Computed values

α-quartz-type gallium arsenate, Er-on-Ga substitution (Er_{Ga}) | r2SCAN with HSE06 band edges | zero phonon line (electron capture at charge +1) 4.13 eV | relaxation energy (electron capture at charge +1) 1.94 eV | mean phonon energy (electron capture at charge +1) 48 meV | classical barrier to nonradiative capture (electron capture at charge +1) 0.61 eV | emission peak if radiative (electron capture at charge +1) 2.18 eV | emission width at 300 K (electron capture at charge +1) 0.84 eV
Cu2GaCrO4 (P-3m1), (01-11) surface, ending in half a plane of Cr over O | r2SCAN+U | moment within spheres of topmost atoms (Cr) 2.21 μB
Ba₈Ag₂Sn (P1) | r2SCAN meta-GGA | field gradient Vzz (Sn) -6.24 ×10²¹ V/m² | field gradient's asymmetry (Sn) 0.13
Zr₆Zn₅Ga (Immm) | r2SCAN meta-GGA | interband ε2 (3 eV) 16 | interband ε2 (5 eV) 7.1
(1 0 1)-oriented GaAl₂P₃ surface (Cc), GaAl₂P₃ termination above GaAl₂P₃, from the bulk band edges | r2SCAN meta-GGA | surface electron affinity 3.91 eV
ZrTi₃N₃ (Cm), spin-orbit: if heavy | isotropic Eliashberg theory in r2SCAN | superconducting temperature by isotropic Eliashberg theory in r2SCAN, with any correction for spin-orbit coupling 1.6 K
SrPtGe₃ (I4mm) | r2SCAN+SOC (remark: The undoped crystal's own electrons and holes change the coefficient by 10 μV/K or more up to 10²¹ per cm³ at 300 K, up to 10²¹ at 600 K and up to 10²¹ at 900 K, and the second set's often at heavier doping and lower temperature too. Those values, of which some even have their sign reversed, hang on the overlap, and on giving electrons and holes the same relaxation time. HSE06 gives these bands no gap) | undoped Seebeck coefficient (a, 300 K) -4 μV/K | undoped Seebeck coefficient (a, 600 K) -10 μV/K | undoped Seebeck coefficient (a, 900 K) -17 μV/K | undoped Seebeck coefficient (c, 300 K) 1 μV/K | undoped Seebeck coefficient (c, 600 K) 3 μV/K | undoped Seebeck coefficient (c, 900 K) 6 μV/K
Pt5CuZn4 (P4/mmm) | r2SCAN meta-GGA | volume 14.0 Å³/atom
(1 0 0)-oriented rock-salt scandium arsenide surface | DFT (PBEsol) | surface energy 0.79 J/m2
ZrAgGa2 (P4/mmm) | HSE06 hybrid DFT | lowest optical phonon at the zone centre (negative if imaginary) 93.50 cm⁻¹
BaPtS2 (Cmcm) | r2SCAN+SOC (remark: The undoped crystal's own electrons and holes change the coefficient by 10 μV/K or more up to 10¹⁹ per cm³ at 300 K, up to 10²⁰ at 600 K and up to 10²⁰ at 900 K, and the second set's often at heavier doping and lower temperature too. Those values, of which some even have their sign reversed, hang on the gap, and on giving electrons and holes the same relaxation time. r2SCAN usually makes a gap too narrow. HSE06 gives these bands a gap of 0.92 eV) | undoped conductivity over relaxation time (300 K) 0.071 ×10¹⁸ per Ω m s | undoped conductivity over relaxation time (600 K) 1.6 ×10¹⁸ per Ω m s | undoped conductivity over relaxation time (900 K) 5.7 ×10¹⁸ per Ω m s
Hf2TeS6 (C2/m), Pm on Te's site, in the growth that favours it most | r2SCAN+rVV10 with HSE06 band edges (remark: further charges may be stable) | formation energy with Fermi level in mid gap 0.53 eV
CsAsPo2 (R-3m) | r2SCAN+rVV10 | energy above hull 182 meV/atom | cohesive energy 2.52 eV/atom | density 6.87 g/cm³ | formation energy with spin-orbit coupling -0.296 eV/atom
Te3SeO8 (P-1) | r2SCAN+rVV10 | net magnetic moment 0.00 μB/atom
silver selenite (P2₁/c), electrons | r2SCAN+SOC | highest power factor over relaxation time (300 K) 4.0 ×10¹⁰ W/(m K² s) | highest power factor over relaxation time (600 K) 12 ×10¹⁰ W/(m K² s) | highest power factor over relaxation time (900 K) 19 ×10¹⁰ W/(m K² s)
BiNbO4 (Pnna), electrons | HSE06+SOC | Seebeck coefficient at 900 K (doping 1e+18 per cm³) -772 μV/K | Seebeck coefficient at 900 K (doping 1e+19 per cm³) -574 μV/K | Seebeck coefficient at 900 K (doping 1e+20 per cm³) -376 μV/K | Seebeck coefficient at 900 K (doping 1e+21 per cm³) -181 μV/K
In0.0625Al0.9375As0.3125Sb0.6875/AlAs0.5625Sb0.4375 on InP(001) | HSE06+SOC | electron barrier from the first layer into the second -0.078 eV | hole barrier from the first layer into the second 0.344 eV | calculated first layer's gap 1.287 eV | calculated second layer's gap 1.553 eV
Ba₄Re₆O₁₉ (I23) | r2SCAN meta-GGA | quadrupole coupling size (Re) 118 MHz | highest NQR line (Re) 32.0 MHz
K₂EuSiSe₅ (P2₁/c), geometry optimized at the r²SCAN+rVV10 level | HLE17 | calculated band gap 2.02 eV; vs observed: band gap = 2.0 eV (monoclinic)
InGeTe₂ (R3̄m) | vdW-DF2 | volume 33.5 Å³/atom
K₂USnTe₄ (P2/m) | r2SCAN+rVV10 | mean Bader charge (K) 0.79 e | mean Bader charge (U) 1.78 e | mean Bader charge (Sn) 0.77 e | mean Bader charge (Te) -1.04 e
lithium terbium tetraphosphate (C2/c) | r2SCAN meta-GGA (remark: 4f levels left out) | energy above hull 0.0 meV/atom | density 3.61 g/cm³
Cu6AgZn12 (R-3) | r2SCAN meta-GGA | states at the Fermi level per eV per atom of its element (Cu 3d) 0.060 | states at the Fermi level per eV per atom of its element (Ag 4d) 0.032 | states at the Fermi level per eV per atom of its element (Zn 3d) 0.005
InNb6Te8 (P-6) | r2SCAN meta-GGA | band centre from the Fermi level (filled shells, Te 5s) -11.90 eV | electrons per atom (filled shells, Te 5p) 4.2 | band centre from the Fermi level (filled shells, Te 5p) -3.63 eV
K₂EuIO₆ (Fm3̄m) | r2SCAN meta-GGA | mean Bader charge (K) 0.85 e | mean Bader charge (Eu) 2.15 e | mean Bader charge (I) 3.70 e | mean Bader charge (O) -1.26 e
YNbRu₂ (P4/mmm) | r2SCAN meta-GGA | field gradient Vzz (Y) -2.92 ×10²¹ V/m² | field gradient's asymmetry (Y) 0.00 | field gradient Vzz (Nb) -0.27 ×10²¹ V/m² | field gradient's asymmetry (Nb) 0.00 | quadrupole coupling size (Nb) 2.08 MHz | highest NQR line (Nb) 0.346 MHz
cobalt orthovanadate (Cmc2₁), calculated at 600 K | r2SCAN+U | lattice thermal conductivity within one 100 nm grain (a) 2.9 W/(m K) | lattice thermal conductivity within one 100 nm grain (b) 2.5 W/(m K) | lattice thermal conductivity within one 100 nm grain (c) 3.0 W/(m K)
VZnGa (P6₃/mmc) | PBEsol+DMFT | largest lasting moment of a d shell in the paramagnet 1.338 μB | largest instantaneous moment of a d shell 2.329 μB | mass enhancement of the quasiparticles 2.594
K₃La₃ZrS₈ (R3̄m) | r2SCAN+rVV10 | electrons per atom (filled shells, K 3p) 6.0 | band centre from the valence band top (filled shells, K 3p) -12.44 eV | electrons per atom (filled shells, La 5d) 1.7 | electrons per atom (filled shells, La 4f) 0.2 | band centre from the valence band top (filled shells, La 4f) -0.70 eV | electrons per atom (filled shells, Zr 4d) 2.5
Fm3̄m BaS(100) on a Pm3̄m BaZrO₃(100) substrate | r2SCAN+rVV10 | work of separation 1.04 J/m² | shortest distance across 2.64 Å | interface dipole 0.275 eV
Sc₂CuSb₄ (P4̄m2) | r2SCAN meta-GGA | states at Fermi level with spin-orbit coupling 0.38 per eV per atom
Na₂ZnSe₂ (Ibam) | r2SCAN meta-GGA | bulk modulus 30 GPa